DFT results

compound  symmetry  system  functional  remark  result
tetragonal Ga4SnSb2Se  I-42m  H at an interstitial site, in the growth regime where the defect forms most readily  r2SCAN+rVV10 with HSE06 band edges  further charges may be stable  ΔEf(q = +1) with the Fermi energy at the VBM 1.16 eV; ΔEf(q = -1) with the Fermi energy at the VBM 2.37 eV
monoclinic RbBS3  P21/c  F on the S site, Wyckoff position 4e (0.06, 0.7, 0.87), at the chemical potential limit most favorable to the defect  r2SCAN with HSE06 band edges  further charges may be stable  ΔEf(q = +1) with the Fermi energy at the VBM 0.23 eV; ΔEf(q = 0) with the Fermi energy at the VBM 1.61 eV; ΔEf(q = -1) with the Fermi energy at the VBM 2.86 eV
wurtzite BeO  P63mc  C on the O site, in the growth regime where the defect forms most readily  r2SCAN with HSE06 band edges  -  ΔEf(q = +3) with the Fermi energy at the VBM -1.75 eV; ΔEf(q = +1) with the Fermi energy at the VBM 2.14 eV; ΔEf(q = 0) with the Fermi energy at the VBM 5.25 eV; ΔEf(q = -1) with the Fermi energy at the VBM 9.61 eV; ΔEf(q = -2) with the Fermi energy at the VBM 14.76 eV
tetragonal ordered CdTe0.5Se0.5  P-4m2  vacant Cd site, in the growth regime where the defect forms most readily  r2SCAN+rVV10 with HSE06 band edges  further charges may be stable  ΔEf(q = -2) with the Fermi energy at the VBM 3.05 eV
tetragonal ordered BaHf0.5Ti0.5O3  P4mm  Hf on the Ba site, in the growth regime where the defect forms most readily  r2SCAN with HSE06 band edges  further charges may be stable  ΔEf(q = +2) with the Fermi energy at the VBM -4.21 eV
petedunnite (CaZnSi2O6)  C2/c  La on Ca's site, in the growth that favours it most  r2SCAN with HSE06 band edges  further charges may be stable  ΔEf(q = +1) with the Fermi energy at the VBM -2.87 eV; ΔEf(q = -1) with the Fermi energy at the VBM 8.34 eV
hexagonal WSi2  -  Al on the Si site, in the growth regime where the defect forms most readily  r2SCAN with HSE06 band edges  Its formation energy is below zero at every Fermi level, so either the crystal takes up this defect in bulk, or a competing phase that would limit it isn't listed  ΔEf(q = 0) with the Fermi energy at the VBM -0.41 eV; ΔEf(q = -1) with the Fermi energy at the VBM -0.40 eV
Hg2P2O7·2H2O  P-1  O vacancy, site 2i at 0.12 0.17 0.56, in equilibrium with the phases into which the crystal would decompose  r2SCAN with HSE06 band edges  further charges may be stable  ΔEf(q = +2) with the Fermi energy at the VBM -2.43 eV; ΔEf(q = 0) with the Fermi energy at the VBM 2.68 eV
ε-Ag2V4O11  -  vacant Ag site, atomic chemical potentials pinned by the products of host decomposition  r2SCAN with HSE06 band edges  further charges may be stable  ΔEf(q = 0) with the Fermi energy at the VBM 1.78 eV; ΔEf(q = -1) with the Fermi energy at the VBM 2.33 eV
cubic Cs2GeCl6  Fm-3m  Ge interstitial, in the growth regime where the defect forms most readily  r2SCAN+rVV10 with HSE06 band edges  further charges may be stable  ΔEf(q = +4) with the Fermi energy at the VBM -7.42 eV; ΔEf(q = +3) with the Fermi energy at the VBM -5.40 eV; ΔEf(q = +2) with the Fermi energy at the VBM -3.77 eV; ΔEf(q = +1) with the Fermi energy at the VBM -0.65 eV; ΔEf(q = 0) with the Fermi energy at the VBM 1.41 eV
rhombohedral ZnInGaO4  R3m  N at an interstitial site, in the growth regime where the defect forms most readily  r2SCAN with HSE06 band edges  further charges may be stable  ΔEf(q = +2) with the Fermi energy at the VBM 2.13 eV; ΔEf(q = +1) with the Fermi energy at the VBM 3.01 eV; ΔEf(q = 0) with the Fermi energy at the VBM 5.81 eV; ΔEf(q = -1) with the Fermi energy at the VBM 9.02 eV
elpasolite Cs2NaErCl6  -  vacant Er site, in the growth regime where the defect forms most readily  r2SCAN+rVV10 with HSE06 band edges  further charges may be stable  ΔEf(q = -3) with the Fermi energy at the VBM 11.77 eV
trigonal GaGeO3  P-31m  vacant Ga site, in the growth regime where the defect forms most readily  r2SCAN with HSE06 band edges  -  ΔEf(q = -2) with the Fermi energy at the VBM 10.84 eV; ΔEf(q = -3) with the Fermi energy at the VBM 13.35 eV
trigonal InSiSe3  P-31m  vacant Se site, in the growth regime where the defect forms most readily  r2SCAN+rVV10 with HSE06 band edges  -  ΔEf(q = +2) with the Fermi energy at the VBM 0.46 eV; ΔEf(q = +1) with the Fermi energy at the VBM 0.82 eV; ΔEf(q = 0) with the Fermi energy at the VBM 1.51 eV; ΔEf(q = -1) with the Fermi energy at the VBM 3.34 eV; ΔEf(q = -2) with the Fermi energy at the VBM 5.23 eV
BaLa2O4  Pnma  O vacancy, site 4c at 0.49 0.25 0.28, in the growth that favours it most  r2SCAN with HSE06 band edges  further charges may be stable  ΔEf(q = +2) with the Fermi energy at the VBM -6.15 eV; ΔEf(q = +1) with the Fermi energy at the VBM -3.06 eV; ΔEf(q = 0) with the Fermi energy at the VBM 1.26 eV
rhombohedral MgAl2TiO6  R3  Li on the Mg site, in the growth regime where the defect forms most readily  r2SCAN with HSE06 band edges  further charges may be stable  ΔEf(q = 0) with the Fermi energy at the VBM 2.00 eV; ΔEf(q = -1) with the Fermi energy at the VBM 3.25 eV
triclinic ZnTaO3F  P-1  H at an interstitial site, in the growth regime where the defect forms most readily  r2SCAN with HSE06 band edges  -  ΔEf(q = +1) with the Fermi energy at the VBM -2.52 eV; ΔEf(q = 0) with the Fermi energy at the VBM 2.41 eV; ΔEf(q = -1) with the Fermi energy at the VBM 6.26 eV
tetragonal ordered Mg0.5Cd0.5Te  I-42d  Al on the Mg site, in the growth regime where the defect forms most readily  r2SCAN+rVV10 with HSE06 band edges  -  ΔEf(q = +1) with the Fermi energy at the VBM -1.23 eV; ΔEf(q = 0) with the Fermi energy at the VBM 1.19 eV; ΔEf(q = -1) with the Fermi energy at the VBM 3.72 eV
double perovskite La2ZnPtO6  -  Al on the Zn site, in the growth regime where the defect forms most readily  r2SCAN with HSE06 band edges  -  ΔEf(q = 0) with the Fermi energy at the VBM 1.68 eV; ΔEf(q = -1) with the Fermi energy at the VBM 4.44 eV
SbP5O14  Pnma  N on O's site, site 8d at 0.12 0.5 0.68, in the growth that favours it most  r2SCAN with HSE06 band edges  further charges may be stable  ΔEf(q = 0) with the Fermi energy at the VBM 2.46 eV; ΔEf(q = -1) with the Fermi energy at the VBM 3.63 eV
MoO3-II  P21/m  Ta on Mo's site, in equilibrium with the phases into which the crystal would decompose  r2SCAN+rVV10 with HSE06 band edges  further charges may be stable  ΔEf(q = +2) with the Fermi energy at the VBM -0.27 eV; ΔEf(q = +1) with the Fermi energy at the VBM 1.08 eV; ΔEf(q = 0) with the Fermi energy at the VBM 2.24 eV; ΔEf(q = -1) with the Fermi energy at the VBM 3.66 eV
tetragonal CuInSiS4  I-4  P on the Si site, in the growth regime where the defect forms most readily  r2SCAN with HSE06 band edges  further charges may be stable  ΔEf(q = +1) with the Fermi energy at the VBM -0.69 eV; ΔEf(q = 0) with the Fermi energy at the VBM 1.55 eV; ΔEf(q = -1) with the Fermi energy at the VBM 3.60 eV
orthorhombic BaCu2Se2  -  N on the Se site, Wyckoff position 4c at (0.34, 0.25, 0.46), growth conditions giving the defect its lowest formation energy  r2SCAN with HSE06 band edges  further charges may be stable  ΔEf(q = -1) with the Fermi energy at the VBM 4.19 eV
monoclinic Cu2CdGeTeS3  Cm  F on the Te site, in the growth regime where the defect forms most readily  r2SCAN with HSE06 band edges  -  ΔEf(q = +1) with the Fermi energy at the VBM 0.44 eV; ΔEf(q = -1) with the Fermi energy at the VBM 2.06 eV